Simulation summary

HSE06+D3 gives ZnAlSbTe (R3m) a calculated least direct gap of 2.16 eV, a calculated band gap with spin-orbit coupling of 1.91 eV, a density of 5.10 g/cm³ and an energy above competing phases of 11 meV/atom.
r²SCAN+U shifted to the HSE06 gap predicts that CrTiV2O6 (R3) has a calculated onset above band gap of 0.21 eV, an onset of direct absorption at 10 per μm of 1.65 eV, a direct absorption at 589 nm of 6.1 per μm and an efficiency of an ideal solar cell 0.5 μm thick by direct absorption of 25.2 %.
r2SCAN meta-GGA predicts that Sr5Ca3Si4 (Pm) has an elastic constant (C46) of -1.1 GPa.
r2SCAN meta-GGA predicts that Nb3Sb2Te5 (I-43m) has a field gradient Vzz (Nb) of -6.86 ×10²¹ V/m², a field gradient's asymmetry (Nb) of 0.30, a quadrupole coupling size (Nb) of 53.1 MHz, a highest NQR line (Nb) of 8.78 MHz, a field gradient Vzz (Sb) of 35.8 ×10²¹ V/m² and a field gradient's asymmetry (Sb) of 0.00.
r2SCAN meta-GGA predicts that a neutral phosphorus vacancy (V_P) in Ca(PF6)F (P-1) (P-rich limit) has a unrelaxed formation energy of 21.37 eV and a change of net moment of 1 μB.
r2SCAN meta-GGA gives a neutral aluminum vacancy (V_Al) in AlF3 (Pm-3m) (Al-rich limit) a change of net moment of 3 μB.
r2SCAN meta-GGA gives Ba2Mg2Zn15 (R-3m) an electrons per atom (filled shells, Ba 5p) of 6.0, a band centre from the Fermi level (filled shells, Ba 5p) of -13.24 eV, an electrons per atom (filled shells, Zn 3d) of 10 and a band centre from the Fermi level (filled shells, Zn 3d) of -7.49 eV.
r2SCAN meta-GGA gives a La2Lu(BO3)3(100) slab (P2_1/c) a surface energy of 1.0 J/m².
r²SCAN+rVV10 predicts that an AlGaAs2(112) [zincblende (110)]/HgCdTe2(100) [zincblende (110)] stack has a work of separation of 0.50 J/m², a shortest distance across of 2.47 Å and an interface dipole of 0.21 eV.
r²SCAN+rVV10 predicts that a-Al0.59Si0.22La0.19O1.61 (remark: a learned potential made the glass) has a density of 3.65 g/cm³.
r²SCAN+rVV10 predicts that an A15 W(100)/Ag2BaSnS4(001) stack has a shortest distance across of 2.39 Å and an interface dipole of 0.584 eV.
r2SCAN meta-GGA predicts that half-Heusler HfPdSn (T/K = 600) has a cubic forces at classical thermal displacements percent of harmonic of 19, a four phonon percent of heat carrying phonons scattering of 9 and a tunnelling percent of conductivity of 1.